Free carriers (electrons) in TlAlF4 (space group I4/mcm) was studied in HSE06 with spin–orbit coupling, where its peak relaxation-time-normalized power factor at room temperature equals 13 ×10¹⁰ W/(m K² s), its peak relaxation-time-normalized power factor at 600 K equals 39 ×10¹⁰ W/(m K² s) and its peak relaxation-time-normalized power factor at 900 K equals 66 ×10¹⁰ W/(m K² s).

Within r2SCAN with spin–orbit coupling, free carriers (electrons) in H-type La2Si2O7 (remark: The electrons are so heavy that they may hop rather than move in bands, which the calculation assumes) is found to have a peak relaxation-time-normalized power factor at room temperature of 0.60 ×10¹⁰ W/(m K² s) and a peak relaxation-time-normalized power factor at 600 K of 0.48 ×10¹⁰ W/(m K² s).

Within r2SCAN with spin–orbit coupling, free holes in CdIn4As4S (space group R3m) (remark: The undoped crystal's own electrons and holes change the coefficient by 10 μV/K or more up to 10¹⁸ per cm³ at 300 K, up to 10¹⁹ at 600 K and up to 10²⁰ at 900 K, and the second set's often at heavier doping and lower temperature too. Those values, of which some even have their sign reversed, hang on the gap, and on giving electrons and holes the same relaxation time. r2SCAN usually makes a gap too narrow. HSE06 gives these bands a gap of 0.39 eV) is found to have a max. power factor/τ (Seebeck magnitude ≥ 100 μV/K, T = 300 K) of 1.9 ×10¹⁰ W/(m K² s), a max. power factor/τ (Seebeck magnitude ≥ 100 μV/K, T = 600 K) of 8.5 ×10¹⁰ W/(m K² s) and a max. power factor/τ (Seebeck magnitude ≥ 100 μV/K, T = 900 K) of 18 ×10¹⁰ W/(m K² s).

Holes in HfRuIrAl (space group F-43m) was studied in HSE06 with spin–orbit coupling, where its max. power factor/τ (Seebeck magnitude ≥ 100 μV/K, T = 600 K) equals 12 ×10¹⁰ W/(m K² s) and its max. power factor/τ (Seebeck magnitude ≥ 100 μV/K, T = 900 K) equals 25 ×10¹⁰ W/(m K² s).

Holes in LaBiOSe2 (space group P4/nmm) was studied in HSE06 with spin–orbit coupling, where its max. power factor/τ (Seebeck magnitude ≥ 100 μV/K, T = 300 K) equals 15 ×10¹⁰ W/(m K² s) and its max. power factor/τ (Seebeck magnitude ≥ 100 μV/K, T = 600 K) equals 25 ×10¹⁰ W/(m K² s).

Within r2SCAN with spin–orbit coupling, free carriers (electrons) in Pb2As3O6Br (space group P2_1/m) is found to have a peak relaxation-time-normalized power factor at room temperature of 6.7 ×10¹⁰ W/(m K² s), a peak relaxation-time-normalized power factor at 600 K of 12 ×10¹⁰ W/(m K² s) and a peak relaxation-time-normalized power factor at 900 K of 14 ×10¹⁰ W/(m K² s).

Within HSE06 with spin–orbit coupling, free carriers (electrons) in Zn2TaN3 (space group Cmc2_1) is found to have a max. power factor/τ (Seebeck magnitude ≥ 100 μV/K, T = 300 K) of 4.3 ×10¹⁰ W/(m K² s) and a max. power factor/τ (Seebeck magnitude ≥ 100 μV/K, T = 600 K) of 18 ×10¹⁰ W/(m K² s).

Within HSE06 with spin–orbit coupling, holes in ThOs4As12 (space group Im-3) is found to have a max. power factor/τ (Seebeck magnitude ≥ 100 μV/K, T = 300 K) of 2.6 ×10¹⁰ W/(m K² s).

Within HSE06 with spin–orbit coupling, holes in Ca3Ti2O7 (space group I4/mmm) is found to have a peak relaxation-time-normalized power factor at room temperature of 9.4 ×10¹⁰ W/(m K² s), a peak relaxation-time-normalized power factor at 600 K of 23 ×10¹⁰ W/(m K² s) and a peak relaxation-time-normalized power factor at 900 K of 38 ×10¹⁰ W/(m K² s).

Free holes in Sr2Al2SiO7 (space group P2_1) was studied in r2SCAN with spin–orbit coupling (remark: The holes are so heavy that they may hop rather than move in bands, which the calculation assumes), where its peak relaxation-time-normalized power factor at room temperature equals 8.7 ×10¹⁰ W/(m K² s), its peak relaxation-time-normalized power factor at 600 K equals 9.6 ×10¹⁰ W/(m K² s) and its peak relaxation-time-normalized power factor at 900 K equals 9.3 ×10¹⁰ W/(m K² s).

Within r2SCAN with spin–orbit coupling, free carriers (electrons) in Ba4YCuW2O12 (space group P4/mmm) (remark: The undoped crystal's own electrons and holes change the coefficient by 10 μV/K or more up to 10¹⁹ per cm³ at 300 K, up to 10²⁰ at 600 K and up to 10²⁰ at 900 K, and the second set's often at heavier doping and lower temperature too. Those values hang on the gap, and on giving electrons and holes the same relaxation time. r2SCAN usually makes a gap too narrow. HSE06 gives these bands a gap of 1.37 eV) is found to have a peak relaxation-time-normalized power factor at room temperature of 6.5 ×10¹⁰ W/(m K² s), a peak relaxation-time-normalized power factor at 600 K of 9.6 ×10¹⁰ W/(m K² s) and a peak relaxation-time-normalized power factor at 900 K of 11 ×10¹⁰ W/(m K² s).

Electrons in ZnBeTe2 (space group Pmn21) was studied in r2SCAN with spin–orbit coupling, where its max. power factor/τ (Seebeck magnitude ≥ 100 μV/K, T = 300 K) equals 10 ×10¹⁰ W/(m K² s).